Computed values

Crystal	Space group	Method	Result
monoclinic C$_{12}$H$_{13}$F$_3$N$_2$O$_4$	P2$_1$, no. 4	r2SCAN+SOC	valence spin splitting 0.00 meV; conduction spin splitting 0.00 meV
trigonal Cs$_3$KHg$_2$Cl$_8$	P$\bar{3}$m1, no. 164	r2SCAN+SOC	valence spin splitting 0.00 meV; valence spin splitting coefficient α 0.00 eV Å; conduction spin splitting 0.00 meV; conduction spin splitting coefficient α 0.00 eV Å
Fr2K2OI2	I4/mmm	r2SCAN+SOC	valence spin splitting 0.00 meV; valence spin splitting coefficient α 0.00 eV Å; conduction spin splitting 0.00 meV; conduction spin splitting coefficient α 0.00 eV Å
triclinic C$_{14}$H$_{16}$N$_4$S$_2$Si	P$\bar{1}$, no. 2	r2SCAN+SOC	valence spin splitting 0.00 meV; valence spin splitting coefficient α 0.00 eV Å; conduction spin splitting 0.00 meV; conduction spin splitting coefficient α 0.00 eV Å
orthorhombic ZnScRhO$_4$	Imma, no. 74	r2SCAN+SOC	valence spin splitting 0.00 meV; valence spin splitting coefficient α 0.00 eV Å; conduction spin splitting 0.00 meV; conduction spin splitting coefficient α 0.00 eV Å
orthorhombic K$_2$NaCdCl$_5$	Cmc2$_1$, no. 36	r2SCAN+SOC	valence spin splitting 44 meV; valence spin splitting coefficient α 0.23 eV Å; conduction spin splitting 0.00 meV
CoSbS	Pbca	r2SCAN+SOC	valence spin splitting 0.00 meV; valence spin splitting coefficient α 0.00 eV Å; conduction spin splitting 0.00 meV; conduction spin splitting coefficient α 0.00 eV Å
monoclinic YCuTeS	P2$_1$/c, no. 14	r2SCAN+SOC	valence spin splitting 0.00 meV; valence spin splitting coefficient α 0.00 eV Å; conduction spin splitting 0.00 meV; conduction spin splitting coefficient α 0.00 eV Å